Computed values

With r²SCAN, we obtain for Dy2UC3 in C2/m a formation energy of -0.5 eV per atom.

Calculations on TaTi2C in P63/mmc with r²SCAN yield a density of 8.386 g/cm³, a mean distance to the nearest neighbour of 2.329 Å, a lattice constant a of 2.998 Å, a lattice constant c of 14.69 Å and a mean distance from the Ti site to its 3 nearest neighbours of 2.106 Å.